First-principles data

- orthorhombic SnGe$_3$O$_8$ in #71, free carriers (electrons): r²SCAN+SOC Seebeck coefficient at 300 K and a carrier concentration of 1e+18 cm⁻³ -314 μV K⁻¹, Seebeck coefficient at 300 K and a carrier concentration of 1e+19 cm⁻³ -136 μV K⁻¹, Seebeck coefficient at 300 K and a carrier concentration of 1e+20 cm⁻³ -36 μV K⁻¹
- BaLaAuSe2S in Cmcm, holes: r²SCAN+SOC Seebeck coefficient at 300 K and a carrier concentration of 1e+18 cm⁻³ 448 μV K⁻¹, Seebeck coefficient at 300 K and a carrier concentration of 1e+19 cm⁻³ 257 μV K⁻¹, Seebeck coefficient at 300 K and a carrier concentration of 1e+20 cm⁻³ 110 μV K⁻¹, Seebeck coefficient at 300 K and a carrier concentration of 1e+21 cm⁻³ 60 μV K⁻¹
- tetragonal NbSiSb in #129, mobile holes (h⁺): HSE06+SOC Seebeck coefficient at 300 K and a carrier concentration of 1e+18 cm⁻³ -9 μV K⁻¹, Seebeck coefficient at 300 K and a carrier concentration of 1e+19 cm⁻³ -9 μV K⁻¹
- rhombohedral CdGa$_4$As$_4$S in #160, mobile holes (h⁺): HSE06+SOC Seebeck coefficient at 300 K and a carrier concentration of 1e+18 cm⁻³ 364 μV K⁻¹, Seebeck coefficient at 300 K and a carrier concentration of 1e+19 cm⁻³ 178 μV K⁻¹, Seebeck coefficient at 300 K and a carrier concentration of 1e+20 cm⁻³ 67 μV K⁻¹
- KCuZrS3 in Cmcm, holes: HSE06+SOC Seebeck coefficient at 300 K and a carrier concentration of 1e+18 cm⁻³ 512 μV K⁻¹, Seebeck coefficient at 300 K and a carrier concentration of 1e+19 cm⁻³ 316 μV K⁻¹, Seebeck coefficient at 300 K and a carrier concentration of 1e+20 cm⁻³ 133 μV K⁻¹, Seebeck coefficient at 300 K and a carrier concentration of 1e+21 cm⁻³ 37 μV K⁻¹
- triclinic GaSe$_2$ in #2, mobile holes (h⁺): HSE06+SOC Seebeck coefficient at 300 K and a carrier concentration of 1e+18 cm⁻³ 664 μV K⁻¹, Seebeck coefficient at 300 K and a carrier concentration of 1e+19 cm⁻³ 466 μV K⁻¹, Seebeck coefficient at 300 K and a carrier concentration of 1e+20 cm⁻³ 271 μV K⁻¹, Seebeck coefficient at 300 K and a carrier concentration of 1e+21 cm⁻³ 94 μV K⁻¹
- γ′-GaSe, free carriers (electrons): HSE06+SOC Seebeck coefficient at 300 K and a carrier concentration of 1e+18 cm⁻³ -252 μV K⁻¹, Seebeck coefficient at 300 K and a carrier concentration of 1e+19 cm⁻³ -103 μV K⁻¹, Seebeck coefficient at 300 K and a carrier concentration of 1e+20 cm⁻³ -84 μV K⁻¹, Seebeck coefficient at 300 K and a carrier concentration of 1e+21 cm⁻³ -45 μV K⁻¹
- cubic Cd$_4$Al$_6$O$_{12}$Te in #217, mobile holes (h⁺): r²SCAN+SOC (remark: The holes are so heavy that they may hop rather than move in bands, which the calculation assumes) Seebeck coefficient at 300 K and a carrier concentration of 1e+18 cm⁻³ 788 μV K⁻¹, Seebeck coefficient at 300 K and a carrier concentration of 1e+19 cm⁻³ 590 μV K⁻¹, Seebeck coefficient at 300 K and a carrier concentration of 1e+20 cm⁻³ 391 μV K⁻¹, Seebeck coefficient at 300 K and a carrier concentration of 1e+21 cm⁻³ 190 μV K⁻¹
- cubic In$_4$As$_3$P in #215, mobile holes (h⁺): HSE06+SOC Seebeck coefficient at 300 K and a carrier concentration of 1e+18 cm⁻³ 444 μV K⁻¹, Seebeck coefficient at 300 K and a carrier concentration of 1e+19 cm⁻³ 253 μV K⁻¹, Seebeck coefficient at 300 K and a carrier concentration of 1e+20 cm⁻³ 102 μV K⁻¹, Seebeck coefficient at 300 K and a carrier concentration of 1e+21 cm⁻³ 39 μV K⁻¹
- LaAsP4 in P21/m, holes: HSE06+SOC Seebeck coefficient at 300 K and a carrier concentration of 1e+18 cm⁻³ 556 μV K⁻¹, Seebeck coefficient at 300 K and a carrier concentration of 1e+19 cm⁻³ 362 μV K⁻¹, Seebeck coefficient at 300 K and a carrier concentration of 1e+20 cm⁻³ 196 μV K⁻¹, Seebeck coefficient at 300 K and a carrier concentration of 1e+21 cm⁻³ 63 μV K⁻¹
- orthorhombic AgNbS$_3$ in #63, mobile holes (h⁺): r²SCAN+SOC (remark: The undoped crystal's own electrons and holes change the coefficient by 10 μV/K or more up to 10¹⁹ per cm³ at 300 K, up to 10²⁰ at 600 K and up to 10²⁰ at 900 K, and the second set's often at heavier doping and lower temperature too. Those values hang on the overlap, and on giving electrons and holes the same relaxation time. r2SCAN can close a real gap. HSE06 gives these bands a gap of 0.29 eV) Seebeck coefficient at 300 K and a carrier concentration of 1e+18 cm⁻³ 20 μV K⁻¹, Seebeck coefficient at 300 K and a carrier concentration of 1e+19 cm⁻³ 31 μV K⁻¹, Seebeck coefficient at 300 K and a carrier concentration of 1e+20 cm⁻³ 66 μV K⁻¹, Seebeck coefficient at 300 K and a carrier concentration of 1e+21 cm⁻³ 28 μV K⁻¹
- Pb4SeBr6 in Imm2, holes: r²SCAN+SOC Seebeck coefficient at 300 K and a carrier concentration of 1e+18 cm⁻³ 725 μV K⁻¹, Seebeck coefficient at 300 K and a carrier concentration of 1e+19 cm⁻³ 526 μV K⁻¹, Seebeck coefficient at 300 K and a carrier concentration of 1e+20 cm⁻³ 329 μV K⁻¹